Formula	Symmetry	Method	Result
Mo$_{2}$Pt$_{2}$Ru$_{2}$TaW	Cmmm	PBEsol	unit cell volume (16 atoms) 238.0 Å³; volume per atom 14.87 Å³
Au$_{2}$CuIn	I4/mmm	PBEsol	volume of the unit cell 132.7 Å³; number of atoms in the cell 8
Ba2AgScO4	P4/mmm	r2SCAN	volume of the conventional unit cell 142.9 Å³; number of formula units Z 1; volume per atom 17.86 Å³
B$_{2}$HfO$_{5}$	P2$_{1}$/c	revTPSS	cell volume V (Z = 4) 273.3 Å³
orthorhombic-I zirconium oxide	-	PBEsol	unit cell volume 267.4 Å³; number of atoms in the cell 24
Cd$_{5}$O$_{6}$Zn	R32	HSE06	cell volume V (hexagonal axes, 36 atoms) 535.8 Å³; volume per atom 14.88 Å³
AsGa$_{4}$N$_{2}$Sb	P3m1	HSE06	cell volume V (Z = 1) 141.1 Å³
Ga$_{2}$MgPtSr	Imm2	r2SCAN	unit-cell volume 213.6 Å³; number of atoms in the cell 10
F$_{4}$LiTl	I4$_{1}$/a	r2SCAN	volume of the unit cell 282.7 Å³; number of atoms in the cell 24; volume per atom 11.78 Å³
Co2NiBe5	P4/mmm	PBEsol	unit cell volume 66.56 Å³; number of atoms in the cell 8
CaMgCdP2	P3m1	HSE06	cell volume V 109.8 Å³; number of atoms in the cell 5; volume per atom 21.95 Å³
cubic calcium zirconium oxide	Pm-3m	PBE	conventional cell volume 70.64 Å³; number of formula units Z 1
C$_{4}$H$_{9}$PO$_{4}$S	Pc	SevenNet-l3i5+D3(BJ) (machine-learned potential)	cell volume 392.3 Å³; number of atoms in the cell 38
Ba$_{3}$Cl$_{4}$Cs$_{2}$Sn	Immm	HSEsol	conventional cell volume 780.4 Å³; number of atoms in the cell 20
Ga$_{2}$InLa$_{3}$Pt$_{3}$	Amm2	r2SCAN+SOC	unit-cell volume (18 atoms) 404.0 Å³
MoP$_{3}$TaTi	P3m1	PET-OMat-S (machine-learned potential)	conventional cell volume (6 atoms) 91.33 Å³